DFT results

BePtO3 (space group R-3c), (0001)-oriented surface by DFT (r2SCAN) (remark: may be polar) => surface energy 1.88 J/m²
ordered In0.8Ga0.2As (space group I-4m2), (100)-oriented surface, 8.5 Å slab by HISS (remark: doubtful: it includes the strain energy of another functional's geometry) => surface energy 0.61 J/m²
LiCaAs (space group P4/nmm), (100)-oriented surface, 10.5 Å slab by hybrid DFT (HSE06) => surface energy 0.92 J/m²
Mn3Se2S4 (space group P21/c), (101)-oriented surface by DFT (r2SCAN) => surface energy 0.49 J/m²
ZnIn2SeS3 (space group P1), (011)-oriented surface by DFT (r2SCAN) => surface energy 0.51 J/m²
Sc3ZrO (space group Cm), (021)-oriented surface by DFT (r2SCAN) => surface energy 1.48 J/m²
Ba4YMn3O12 (space group R-3m), (10-11)-oriented surface, terminated by half a layer of Y, with Ba beneath by DFT (r2SCAN) => surface energy 1.09 J/m²
CsNO3 (caesium nitrate) (space group R3m), (11-20)-oriented surface by r2SCAN+rVV10 => surface energy 0.27 J/m²
ScTa4C4 (space group I4/m), (110)-oriented surface, terminated by half a layer of Sc, with TaC beneath by DFT (r2SCAN) => surface energy 2.58 J/m²
BaSn3 (space group P63/mmc), (10-11)-oriented surface, terminated by 2 Sn, with Ba beneath by DFT (r2SCAN) => surface energy 0.35 J/m²
RbTeO3 (space group Fm-3m), (210)-oriented surface by DFT (r2SCAN) (remark: perhaps lowered by a distortion) => surface energy 0.30 J/m²
Os2B (space group P63/mmc), (0001)-oriented surface by DFT (r2SCAN) => surface energy 3.30 J/m²
Ti2InN MAX phase, (10-10)-oriented surface, 7.9 Å slab by DFT (PBEsol) => surface energy 2.40 J/m²
AgPb4O4Cl (space group P4/n), (001) surface, ending in half a plane of Cl over 4 Pb by r2SCAN+rVV10 => surface energy 0.31 J/m²
ordered TiIn0.2Al0.8 (space group P4/mmm), (110)-oriented surface by DFT (r2SCAN) => surface energy 1.66 J/m²
Mg3Rh5B2 (space group P4/mbm), (100)-oriented surface by DFT (r2SCAN) => surface energy 1.89 J/m²
MgZr3Zn4 (space group I4/mmm), (101)-oriented surface by DFT (r2SCAN) => surface energy 1.69 J/m²
Mg2PdO4 (space group Cmmm), (110)-oriented surface by r2SCAN+rVV10 => surface energy 1.68 J/m²
Cr2UO6 (space group P-31m), (10-10) surface by DFT (r2SCAN) => surface energy 1.66 J/m²
LiPN2 (space group I-42d), (101) surface by DFT (r2SCAN) (remark: may be polar) => surface energy 2.41 J/m²
CsNi2As2 (space group C2/m), (001)-oriented surface, ISPIN = 1 by r2SCAN+rVV10 => surface energy 0.47 J/m²
Co2Si3 (space group P63/mmc), (11-23) surface, no spin by DFT (r2SCAN) => surface energy 1.87 J/m²
Ca2Au3Al4Si2 (space group Cmmm), (110)-oriented surface, 4.1 Å slab by MACE-MPA-0 (machine-learned potential) => surface energy 0.95 J/m²
MoIrSi (space group Pnma), (111) surface by DFT (r2SCAN) => surface energy 2.60 J/m²